HSE (33% exact exchange) gives 10^18.2 cm⁻³ Mg-doped GaN from growth at 1100 °C and anion share 0.9 an acceptor binding energy of 0.461 eV.

HSE06 with charged-cell correction gives 10^20.6 cm⁻³ Nb-doped WSe2 from growth at 1000 °C and anion share 0.75 an acceptor binding energy of 0.139 eV.

HSE06 with charged-cell correction predicts that 10^20.55 cm⁻³ Nb-doped MoS2 from growth at 1100 °C and anion share 0.8 has an acceptor binding energy of 0.167 eV.

HSE (25% exact exchange, 33% in cubic BN) predicts that BAs, doped with 10^18.8 cm⁻³ Be, grown at 865 °C with anion share 0.5 has an acceptor binding energy of 0.0488 eV.

VASP (PBEsol with hybrid band edges) predicts that sodium-doped ZnSe with a dopant concentration of 10^18.8 cm⁻³, annealed at 500 °C after growth at 1000 °C, an anion share of 1 and a hydrogen partial pressure of 10^−1 bar has an acceptor binding energy of 0.0820 eV and a chemical-potential supersaturation of 0.128 eV.

VASP (PBEsol) gives 10^16 cm⁻³ Mg-doped AlN from growth at 960 °C and anion share 1 an acceptor binding energy of 0.253 eV.

HSE (33% exact exchange) with charged-cell correction gives C-doped AlP–50% GaP (doping level 10^18.35 cm⁻³) annealed at 375 °C after growth at 1000 °C in 10^−1.5 bar of hydrogen at anion share 0 an acceptor binding energy of 0.0624 eV.

HSE (33% exact exchange) with PBEsol spin-orbit shift predicts that As- and Al-doped ZnTe (N_As = 10^18.62 cm⁻³, N_Al = 10^18.5 cm⁻³, T_growth = 1000 °C, anion share = 0.66) has an acceptor binding energy of 0.0481 eV.

HSE (33% exact exchange) with charged-cell correction predicts that Ga2O3, doped with 10^19.2 cm⁻³ Mg, grown at 1300 °C with anion share 1 has an acceptor binding energy of 1.25 eV.

VASP (PBEsol with hybrid band edges) gives a crystal of CuGaO2 with zinc doping of 10^20.7 per cm³, thermally annealed at 400 °C following 1100 °C growth at anion share 1 and copper share 0.5 under hydrogen at 10^−2 bar (remark: hydrogen from H2 or its compound with the anion, whichever gives it the lower chemical potential) an acceptor binding energy of 0.452 eV.

HSE06 with PBEsol spin-orbit and vibrational shifts predicts that magnesium-doped CuScO2 with a dopant concentration of 10^17.5 cm⁻³, grown at 550 °C with anion and copper shares of 0.8 and 1 respectively has an acceptor binding energy of 0.256 eV.

Our DFT code (r2SCAN) gives zinc-doped CuInSe2 with a dopant concentration of 10^19 cm⁻³, grown at 850 °C with anion and copper shares of 1 and 1 respectively an acceptor binding energy of 0.0386 eV.

HSE06 with charged-cell correction gives 10^19.6 cm⁻³ Nb-doped WS2 from growth at 600 °C and anion share 0 an acceptor binding energy of 0.177 eV.

VASP (PBEsol) gives 4H-SiC, doped with 10^19.5 cm⁻³ Mg and 10^19.5 cm⁻³ Sn, grown at 2175 °C with anion share 1 an acceptor binding energy of 0.303 eV and a chemical-potential supersaturation of 1.26 eV.

HSE (33% exact exchange) with PBEsol spin-orbit shift gives 10^17 cm⁻³ Na-doped CuI from growth at 200 °C and anion share 0.77 an acceptor binding energy of 0.150 eV.

HSE06 with charged-cell correction predicts that MoS2–WS2 alloy (10% WS2) doped with Ta to 10^20.2 cm⁻³, grown at 1100 °C, anion share 0.75 and a hydrogen partial pressure of 10^−2 bar, with a post-growth anneal at 500 °C (remark: hydrogen from H2 or its compound with the anion, whichever gives it the lower chemical potential) has an acceptor binding energy of 0.176 eV.